V on Ga's site in In3GaP4 [P-43m] (in the growth that favours it most) was studied in r²SCAN with HSE06 band edges, where its ΔEf(q = +2) with the Fermi energy at the VBM equals 1.46 eV, its ΔEf(q = +1) with the Fermi energy at the VBM equals 1.28 eV, its ΔEf(q = 0) with the Fermi energy at the VBM equals 1.35 eV, its ΔEf(q = -1) with the Fermi energy at the VBM equals 2.92 eV and its ΔEf(q = -2) with the Fermi energy at the VBM equals 5.30 eV.
Interstitial H in half-Heusler TaCoSn [F-43m] (in the growth that favours it most) was studied in r²SCAN with HSE06 band edges, where its ΔEf(q = +1) with the Fermi energy at the VBM equals 0.16 eV, its ΔEf(q = 0) with the Fermi energy at the VBM equals 1.67 eV and its ΔEf(q = -1) with the Fermi energy at the VBM equals 3.33 eV.
Within r²SCAN with HSE06 band edges, N_O in LaYZn₂As₂O₂ [P4mm] (in the growth that favours it most) is found to have a ΔEf(q = 0) with the Fermi energy at the VBM of 1.22 eV.
Within r²SCAN with HSE06 band edges, Hᵢ in wurtzite-stannite Cu₂HgGeS₄ [Pmn2₁] (in the growth that favours it most) is found to have a ΔEf(q = +1) with the Fermi energy at the VBM of 0.96 eV and a ΔEf(q = -1) with the Fermi energy at the VBM of 2.97 eV.